Simulation summary

Formula & Space group & Method & Conventional cell volume (Z = 2) [Å³] \\
\hline
Ni2Mg4GeO8 & I4/mmm & r2SCAN+U & 292.8 \\